DFT results

We ran r²SCAN+rVV10 on Cu2FP [P-1] and found that its cell volume is 1084 Å³ and its number of atoms in the cell is 80.